Ca<sub>3</sub>CuGa<sub>3</sub> (C2/m, monoclinic) by DFT (r2SCAN) -> average QTAIM charge of Ca 1.34 e, average QTAIM charge of Cu -0.74 e, average QTAIM charge of Ga -1.10 e
ScTi5Ir6 (Immm) by DFT (r2SCAN) -> mean Bader basin volume V<sub>Bader</sub> of Sc 9.5 Å³, mean Bader basin volume V<sub>Bader</sub> of Ti 8.9 Å³, mean Bader basin volume V<sub>Bader</sub> of Ir 21.3 Å³